compound, space group, case, method, result
magnesium pyrovanadate (Mg2V2O7), "C2/c, no. 15", evaluated at temperature T = 300 K, r2SCAN meta-GGA, lattice thermal conductivity 3.4 W/(m K); isotopically pure lattice thermal conductivity 3.4 W/(m K); lattice thermal conductivity in 100 nm grains 2.7 W/(m K); lattice thermal diffusivity 1.5 mm²/s; isochoric heat capacity 2.22 MJ/(m³ K); heat capacity weighted anharmonic linewidth percent of frequency 2.7
CdZn4Te4S, "Imm2, no. 44", evaluated at temperature T = 300 K, r2SCAN+rVV10, lattice thermal conductivity (a) 10 W/(m K); lattice thermal conductivity (b) 7.4 W/(m K); lattice thermal conductivity (c) 8.1 W/(m K)